Simulation summary

With r2SCAN, we obtain for HfFeH3 (space group Cmcm) a compression modulus of 162 GPa. Calculations on CsRb3Au7Sn2 (space group R3m, #160) with PBE+D3(BJ) (remark: doubtful: it includes the strain energy of another functional's geometry) yield an enthalpy of mixing ΔH_mix from the R-3m end members Cs4Au7Sn2 and Rb4Au7Sn2 of -7.144 meV/atom. With r2SCAN, we obtain for Hf(AsO4)Cl (space group C2/c, #15) a crystallographic density Dx of 4.88 g/cc, an energy relative to the most stable decomposition products of 28 meV/atom and a cohesive energy of the solid of 5.37 eV atom⁻¹. Calculations on B2 LaIn with PBE yield a crystallographic density Dx of 6.77 g/cc, a cohesive energy of the solid of 3.79 eV atom⁻¹ and a DOS at EF of 0.53 per eV per atom.